First-principles data

Within r²SCAN, SmCOB (space group Cm) (remark: signs depend on the cell's orientation) is found to have a lattice-mediated part of the Pockels coefficient r42 of -1.20 pm/V, a lattice-mediated part of the Pockels coefficient r62 of -0.50 pm/V, a lattice-mediated part of the Pockels coefficient r31 of 0.67 pm/V, a lattice-mediated part of the Pockels coefficient r33 of 0.77 pm/V, a lattice-mediated part of the Pockels coefficient r21 of -0.32 pm/V and a lattice-mediated part of the Pockels coefficient r53 of 0.45 pm/V.
Co2FeGa (space group Fm-3m) was studied in r²SCAN, where its net magnetic moment μ equals 1.29 μB per atom. Experiment gives it a saturation moment per atom of 1.3 μB (low temperature compared to Tc, SQUID magnetometry).